CuTl3As2Se2 (P-4m2, no. 115); PET-OMat-S (machine-learned potential); cell volume V (8 atoms): 234.6 Å³; volume per atom: 29.33 Å³
TaRu3Co2 (P-6m2, no. 187); rMS-RPBEl; conventional cell volume (6 atoms): 80.18 Å³
Sc3GaAlSb5 (Imm2); PET-MAD-S 1.6 (machine-learned potential); conventional cell volume: 662.2 Å³; number of atoms in the cell: 20
Rb3NbSe4 (I-43m, no. 217); HSE06; volume of the conventional unit cell (16 atoms): 593.1 Å³
AgZn3GaS5 (P1); r2SCAN; unit-cell volume (Z = 2): 407.2 Å³
Ti5Rh4In (P4/mmm, no. 123); r2SCAN; unit-cell volume (10 atoms): 157.1 Å³
Li2MnBr4 (Cmmm, no. 65); r2SCAN; unit-cell volume: 333.3 Å³; number of atoms in the cell: 14; volume per atom: 23.81 Å³
Cs3VO2(SO4)2 (P2/c, no. 13); r2SCAN; conventional cell volume (64 atoms): 1272 Å³; volume per atom: 19.88 Å³
HfPd2Ga2 (Pmmn, no. 59); r2SCAN; unit cell volume (10 atoms): 162.5 Å³
LaHI2 (R3m, no. 160); PET-MAD-S 1.6+D3(BJ) (machine-learned potential); volume of the unit cell (hexagonal axes): 360.1 Å³; number of formula units Z: 3
Ca4SbTe2Cl (I4/mmm, no. 139); LDA; unit cell volume (Z = 2): 458.0 Å³
SrAs2O6 (P-31m); r2SCAN; conventional cell volume: 112.2 Å³; number of atoms in the cell: 9; volume per atom: 12.47 Å³
Cu (Fm-3m); PBEsol; conventional cell volume: 45.40 Å³; number of atoms in the cell: 4
Zr2SeS (Imma, no. 74); GFN1-xTB (tight binding) (remark: doubtful: it relaxed to a cell whose proportions differ from the given one's by over 8%); conventional cell volume: 336.6 Å³; number of formula units Z: 4
Na2LiAlF6 (Fm-3m, no. 225); SevenNet-0 (machine-learned potential); volume of the unit cell: 451.2 Å³; number of atoms in the cell: 40
eskolaite (Cr2O3); PBE+U; cell volume V (hexagonal axes, Z = 6): 300.6 Å³